{"compound": "Ga4As3P", "space_group": "P-43m", "system": "holes in the valence band", "method": "PBEsol on HSE06 bands+SOC", "multivalley density of states effective mass (300 K) [m₀]": 0.63, "effective DOS N_eff (T = 300 K) [×10¹⁹ per cm³]": 1.3, "calculated Seebeck coefficient S at 300 K and 1 × 10¹⁸ cm⁻³ [μV K⁻¹]": 380, "modeled maximum power factor at 300 K [μW/(cm K²)]": 22, "electronic dielectric constant": 10.6, "ε_s": 12.6}
{"compound": "CdI2-type SnSe2", "system": "conduction electrons", "method": "PBEsol on HSE06 bands", "multivalley density of states effective mass (300 K) [m₀]": 1.3, "effective DOS N_eff (T = 300 K) [×10¹⁹ per cm³]": 3.6, "calculated Seebeck coefficient S at 300 K and 1 × 10¹⁸ cm⁻³ [μV K⁻¹]": -470, "modeled maximum power factor at 300 K [μW/(cm K²)]": 14, "electronic dielectric constant": 9.70, "ε_s": 17.7}